First-principles data

| formula | space group | case | functional | remark | result |
|---|---|---|---|---|---|
| BaYS2 | R3m | - | r²SCAN+rVV10 | - | Ba 5p electron count per atom (filled states) 6.0; occupied Ba 5p band center relative to the Fermi level -14.46 eV; Y 4d electron count per atom (filled states) 2.0; S 3p electron count per atom (filled states) 5.0; occupied S 3p band center relative to the Fermi level -4.55 eV |
| monoclinic Ga2O3 | - | point defect Hf(Ga), on the 4i (0.34, 0, 0.19) site | HSE06 hybrid DFT | further charges may be stable | (0/+) level relative to the valence band maximum 4.18 eV; (0/+) level's depth below the conduction band minimum 0.03 eV |
| InSnMoO6 | P42nm | - | r²SCAN+U | - | total magnetic moment per atom 0.0 μB per atom |
| hübnerite (MnWO4) | - | - | r2SCAN meta-GGA | - | total magnetic moment per atom 0.0 μB per atom |
| Ca3Al2Si2 | Immm | - | r2SCAN meta-GGA | - | DOS at the Fermi level 0.24 per eV per atom |
| KPb(CO3)2 | C2/c | - | r2SCAN meta-GGA | - | K 3p electron count per atom (filled states) 6.0; occupied K 3p band center relative to the Fermi level -12.00 eV; Pb 6s electron count per atom (filled states) 1.6; occupied Pb 6s band center relative to the Fermi level -6.05 eV; Pb 6p electron count per atom (filled states) 0.9; occupied Pb 6p band center relative to the Fermi level -5.51 eV |
| CoMnP4O12 | C2/c | - | r²SCAN+U | - | E_above_hull 0.0 meV per atom; mass per unit volume 3.24 g/cm3 |
| PuRu2 | Fd-3m | - | r2SCAN meta-GGA | - | total magnetic moment per atom 1.1 μB per atom |
| NaSn2VO6 | P21/c | - | r²SCAN+U | - | cell volume per atom 13 Å³ per atom |
| Ba5Ga2As | I4/mcm | - | r2SCAN meta-GGA | - | electron count per formula unit in the interstitial region 0.09 |
| Ti2Sn | P63/mmc | under biaxial strain of -1.5% in the (0001) plane | PET-OMat-S (machine-learned potential) | - | min. optical phonon freq. at Γ (imag. as negative) 18.84 1/cm |
| KLi2PbF8 | P-1 | - | HSE06 hybrid DFT | - | theoretical minimum direct energy gap 4.30 eV; theoretical band gap with SOC 4.25 eV |
| NaBiCdO4 | Imma | - | r²SCAN + SOC | - | valence-band spin splitting 0.00 meV; k-linear spin-splitting coefficient of the valence band 0.00 eV Å; energy separation of the spin-split conduction bands 0.00 meV; conduction-band spin-splitting constant α 0.00 eV Å |
| Gd3MnB7 | Cmcm | - | r2SCAN meta-GGA | - | DOS at the Fermi level 0.26 per eV per atom |
| Rb2U3Po6 | C2/m | - | r²SCAN+rVV10 | - | cell volume per atom 43 Å³ per atom |
| Zr2MoGa2 | P4/mbm | - | r2SCAN meta-GGA | - | Fermi-level DOS projected onto Zr 4d orbitals (per eV per Zr atom) 0.60; Fermi-level DOS projected onto Mo 4d orbitals (per eV per Mo atom) 1.14; Fermi-level DOS projected onto Ga 4s orbitals (per eV per Ga atom) 0.004; Fermi-level DOS projected onto Ga 4p orbitals (per eV per Ga atom) 0.15 |